Task: estimate the r²SCAN result for Hf2VN3 (I4/mmm, #139) (remark: another spin order may be lower).
Answer: magnetic moment per formula unit 2.18 μB

Task: estimate the PBEsol result for WNb2Cr2N5 (Imm2, #44) (remark: another spin order may be lower).
Answer: magnetic moment per formula unit 4.50 μB

Q: What does r²SCAN give for elpasolite Cs2NaLaF6?
A: The magnetic moment per formula unit is 0.00 μB.

Task: estimate the r2SCAN+rVV10 result for LiF·2H2O (C2).
Answer: magnetic moment per formula unit 0.00 μB

Task: estimate the r2SCANh result for LaRu4P12 (Im-3, #204).
Answer: magnetic moment per formula unit 0.56 μB

Q: What does r2SCAN+rVV10 give for RbAgPuS3 (P21/m, #11)?
A: The magnetic moment per formula unit is 4.00 μB.

Q: What does PBEsol give for Co10Au2In3Bi (Pmmm, #47) (remark: another spin order may be lower)?
A: The magnetic moment per formula unit is 10.87 μB.

Task: estimate the r²SCAN result for Th4Ge3Se (I4/mmm, #139).
Answer: magnetic moment per formula unit 0.00 μB

Task: estimate the r²SCAN result for K2Th2O5 (Pnna, #52).
Answer: magnetic moment per formula unit 0.00 μB

Q: What does r²SCAN give for Li2PuO4 (Pnma)?
A: The magnetic moment per formula unit is 2.00 μB.

Task: estimate the PBEsol result for Ta4NbFe (C2/m, #12).
Answer: magnetic moment per formula unit 0.14 μB

Task: estimate the r²SCAN result for Pt7Zn (Fm-3m, #225).
Answer: magnetic moment per formula unit 0.00 μB

Q: What does r²SCAN give for CuAlCr4S8 (F-43m)?
A: The magnetic moment per formula unit is 0.00 μB.

Task: estimate the HSE06 result for MgMn3Te4 (P-43m, #215) (remark: not the ground state).
Answer: magnetic moment per formula unit 15.00 μB

Task: estimate the PBEsol+SOC result for CoPtFe6 (P-6m2, #187) (remark: not the ground state).
Answer: magnetic moment per formula unit 18.00 μB

Task: estimate the PBEsol+SOC result for DyRuSi3 (I4mm, #107) (remark: another spin order may be lower).
Answer: magnetic moment per formula unit 4.64 μB

Task: estimate the r²SCAN result for CePtGa (Pnma, #62).
Answer: magnetic moment per formula unit 1.06 μB

Q: What does r2SCAN+D3(BJ) give for Sn2VSe5S (Cm, #8) (remark: another spin order may be lower)?
A: The magnetic moment per formula unit is 1.01 μB.

Q: What does r²SCAN give for Ni2CuZn2Si (P4/mmm, #123)?
A: The magnetic moment per formula unit is 0.00 μB.

Task: estimate the r²SCAN result for Ba5Ir2O9 (P321, #150).
Answer: magnetic moment per formula unit 0.00 μB

Task: estimate the rev-vdW-DF2 result for TiNb3O8 (P-3m1, #164) (remark: another spin order may be lower).
Answer: magnetic moment per formula unit 2.98 μB

Task: estimate the r²SCAN result for Ga2SiO3 (P-31m, #162).
Answer: magnetic moment per formula unit 0.00 μB

Task: estimate the r²SCAN result for BaSrMgWO6 (F-43m, #216).
Answer: magnetic moment per formula unit 0.00 μB

Q: What does r²SCAN give for YFe2Al10 (Cmcm, #63)?
A: The magnetic moment per formula unit is 0.00 μB.